First-principles data

Zn$_{3}$Te$_{2}$Se in Cc, vacant Zn site, Wyckoff 4a (0, 0.08, 0), at the chemical potential limit that most favors the defect by r2SCAN+rVV10 with HSE06 band edges (remark: further charges may be stable) -> energy of formation for net charge +2 with the electron chemical potential at the VBM 2.37 eV, energy of formation for net charge +1 with the electron chemical potential at the VBM 3.29 eV, energy of formation for net charge -1 with the electron chemical potential at the VBM 2.59 eV, energy of formation for net charge -2 with the electron chemical potential at the VBM 2.81 eV
orthorhombic calcium metagermanate perovskite, N-for-O substitution, 8d site (0.21, 0.54, 0.71), growth conditions most favorable to the defect by r2SCAN with HSE06 band edges -> energy of formation for net charge +1 with the electron chemical potential at the VBM 1.85 eV, energy of formation for net charge 0 with the electron chemical potential at the VBM 3.30 eV, energy of formation for net charge -1 with the electron chemical potential at the VBM 5.60 eV
CoH<sub>6</sub>KSr in F-43m, Sr<sub>K</sub>, in equilibrium with the host's decomposition products by r2SCAN with HSE06 band edges (remark: further charges may be stable) -> energy of formation for net charge +1 with the electron chemical potential at the VBM -3.92 eV
Y3CuGeS7 in P63, S vacancy, site 6c at 0.1 0.58 0.26, in the growth that favours it most by r2SCAN with HSE06 band edges (remark: further charges may be stable) -> energy of formation for net charge +2 with the electron chemical potential at the VBM -0.48 eV, energy of formation for net charge +1 with the electron chemical potential at the VBM 0.61 eV, energy of formation for net charge 0 with the electron chemical potential at the VBM 1.08 eV
1T-hafnium(IV) selenide, N-for-Se substitution, at the allowed chemical potentials that minimize its formation energy by r2SCAN+rVV10 with HSE06 band edges -> energy of formation for net charge 0 with the electron chemical potential at the VBM 1.20 eV, energy of formation for net charge -1 with the electron chemical potential at the VBM 1.21 eV
Li2CdSnS4 in Pmn21, In on Cd's site, in the growth that favours it most by r2SCAN with HSE06 band edges (remark: further charges may be stable) -> energy of formation for net charge +1 with the electron chemical potential at the VBM -1.71 eV, energy of formation for net charge -1 with the electron chemical potential at the VBM 4.13 eV
CuAlP$_{2}$Se$_{6}$ in R3, vacant P site, Wyckoff 3a (0, 0, 0.78), at the chemical potential limit that most favors the defect by r2SCAN+rVV10 with HSE06 band edges -> energy of formation for net charge -3 with the electron chemical potential at the VBM 6.76 eV
RuTe2 in Pa-3, As on Te's site, in the growth that favours it most by r2SCAN with HSE06 band edges -> energy of formation for net charge +1 with the electron chemical potential at the VBM 0.80 eV, energy of formation for net charge -1 with the electron chemical potential at the VBM 1.79 eV